First-principles data

r2SCAN predicts that SrZnSn₃ [I4mm] has a real relative permittivity (n² − k²) at 633 nm of 3.9 and an optical dielectric constant (imaginary part, 633 nm) of 25.
r2SCAN gives Sc₅Zr₄Ag [P4/mmm] a real relative permittivity (n² − k²) at 633 nm of -3.6 and an optical dielectric constant (imaginary part, 633 nm) of 17.
r2SCAN predicts that RhPt₂Zn₃ [P4/mmm] has a real relative permittivity (n² − k²) at 633 nm of -4.9 and an optical dielectric constant (imaginary part, 633 nm) of 20.
r2SCAN gives Ni₄CuAl₅ [P4/mmm] a real relative permittivity (n² − k²) at 633 nm of 5.5 and an optical dielectric constant (imaginary part, 633 nm) of 11.